## Ca₄InMg₃ [#166]
r2SCAN results
energy above hull: 40 meV/atom
cohesive energy: 2.21 eV/atom
states at Fermi level: 0.70 per eV per atom
unenhanced Sommerfeld coefficient: 13.20 mJ/(mol K²)
density: 2.39 g/cm³

## BaLaAgSi3 [Fmmm]
r2SCAN results
energy above hull: 26 meV/atom
cohesive energy: 4.41 eV/atom
states at Fermi level: 0.56 per eV per atom
unenhanced Sommerfeld coefficient: 7.92 mJ/(mol K²)
density: 5.30 g/cm³

## CuLaO₃ [#40]
r2SCAN results
vibrational entropy (50 K): 7.0 J/(mol K)
vibrational entropy (100 K): 26.5 J/(mol K)
vibrational entropy (200 K): 68.5 J/(mol K)
vibrational entropy (298 K): 104.5 J/(mol K)
vibrational entropy (600 K): 181.0 J/(mol K)
vibrational entropy (1000 K): 242.0 J/(mol K)

## PdSn with Bi on 1 of 12 Sn sites
r2SCAN results
volume change on forming from the elements: -8.87 %
heat of formation: -0.5423 eV/atom
energy above competing phases: 0.0103 eV/atom

## Ca2V2O7 [C2/m]
PET-OMAD-S (machine-learned potential) results
mean linear thermal expansion coefficient at 300 K: 4.507 10⁻⁶/K
mean Grüneisen parameter at 300 K: 0.461
heat capacity at constant pressure at 300 K: 207.6 J/(mol K)
entropy at 298.15 K: 229.6 J/(mol K)
experimental value: Ca2V2O7 (P-1): heat capacity 213.9 J/(mol K) (298 K), standard entropy 52.7 cal/(mol K) (298 K)

## CuGaSeS [Cc]
PBEsol results
mean linear thermal expansion coefficient at 300 K: 7.558 10⁻⁶/K
mean Grüneisen parameter at 300 K: 0.924
heat capacity at constant pressure at 300 K: 92.64 J/(mol K)
entropy at 298.15 K: 131.20 J/(mol K)

## SrIrPdAl5 [Imm2]
r2SCAN results
energy above hull: 27 meV/atom
cohesive energy: 4.57 eV/atom
states at Fermi level: 0.40 per eV per atom
unenhanced Sommerfeld coefficient: 7.60 mJ/(mol K²)
density: 5.72 g/cm³
formation energy with spin-orbit coupling: -0.694 eV/atom

## PtRhZn₂ [#225]
r2SCAN results
energy above hull: 0.0 meV/atom
cohesive energy: 4.10 eV/atom
states at Fermi level: 0.30 per eV per atom
unenhanced Sommerfeld coefficient: 2.80 mJ/(mol K²)
density: 13.06 g/cm³
formation energy with spin-orbit coupling: -0.563 eV/atom